Simulation summary

| Crystal | Space group | Functional | Result | experiment |
|---|---|---|---|---|
| Pb2VOF6 | C2/c | r2SCAN+U shifted to the HSE06 gap | n(0) 1.78; optical dielectric constant 3.16; 589 nm refractive index 1.80; long-wavelength refractive-index anisotropy 0.079; birefringence value (Δn) at λ = 589 nm 0.085; constringence 42 | - |
| Ag5Hg4P8Cl5 | C2/m | r2SCAN shifted to the HSE06 gap | n(0) 2.67; optical dielectric constant 7.14; 589 nm refractive index 2.92; long-wavelength refractive-index anisotropy 0.220; birefringence value (Δn) at λ = 589 nm 0.351; E_onset (direct absorption, α = 1/μm) 2.55 eV | - |
| Ba2EuTaO6 | R-3 | r2SCAN shifted to the HSE06 gap | n(0) 1.94; optical dielectric constant 3.76; 589 nm refractive index 1.97; long-wavelength refractive-index anisotropy 0.005; birefringence value (Δn) at λ = 589 nm 0.004; constringence 36 | - |
| BaSn(SO4)2 | P-3 | r2SCAN shifted to the HSE06 gap | n(0) 1.74; optical dielectric constant 3.01; 589 nm refractive index 1.76; long-wavelength refractive-index anisotropy 0.034; birefringence value (Δn) at λ = 589 nm 0.032; constringence 35 | - |
| KRhSnO4 | Imma | r2SCAN shifted to the HSE06 gap | n(0) 2.11; optical dielectric constant 4.45; 589 nm refractive index 2.19; long-wavelength refractive-index anisotropy 0.180; birefringence value (Δn) at λ = 589 nm 0.234; constringence 17 | - |
| epsilon-GaTe | P-6m2 | r2SCAN+rVV10 shifted to the HSE06 gap | n(0) 2.98; optical dielectric constant 8.88; 589 nm refractive index 3.36; long-wavelength refractive-index anisotropy 0.117; birefringence value (Δn) at λ = 589 nm 0.136; E_onset (direct absorption, α = 1/μm) 1.96 eV | GaTe (C2/m): electronic permittivity 6.2 |
| C10H18AgN3O6 | P-1 | r2SCAN+rVV10 shifted to the HSE06 gap | n(0) 1.82; optical dielectric constant 3.30; 589 nm refractive index 2.30; long-wavelength refractive-index anisotropy 0.428; birefringence value (Δn) at λ = 589 nm 1.289; E_onset (direct absorption, α = 1/μm) 2.02 eV | - |
| HfVBr6 | P-31m | r2SCAN+U+rVV10 shifted to the HSE06 gap | n(0) 2.03; optical dielectric constant 4.12; 589 nm refractive index 2.13; long-wavelength refractive-index anisotropy 0.201; birefringence value (Δn) at λ = 589 nm 0.305; constringence 11 | - |
| Cd4OS3 | Pmn21 | r2SCAN shifted to the HSE06 gap | n(0) 2.29; optical dielectric constant 5.25; 589 nm refractive index 2.52; long-wavelength refractive-index anisotropy 0.024; birefringence value (Δn) at λ = 589 nm 0.094; E_onset (direct absorption, α = 1/μm) 1.83 eV | - |
| NaPmIn2I6 | R3 | r2SCAN+rVV10 shifted to the HSE06 gap | n(0) 2.17; optical dielectric constant 4.71; 589 nm refractive index 2.31; long-wavelength refractive-index anisotropy 0.059; birefringence value (Δn) at λ = 589 nm 0.084; constringence 10 | - |
| C9H18ClNO2 | P21 | r2SCAN+rVV10 shifted to the HSE06 gap | n(0) 1.60; optical dielectric constant 2.56; 589 nm refractive index 1.61; long-wavelength refractive-index anisotropy 0.049; birefringence value (Δn) at λ = 589 nm 0.051; constringence 63 | - |
| YP5O14 | Pnma | r2SCAN shifted to the HSE06 gap | n(0) 1.61; optical dielectric constant 2.59; 589 nm refractive index 1.62; long-wavelength refractive-index anisotropy 0.022; birefringence value (Δn) at λ = 589 nm 0.023; constringence 80 | - |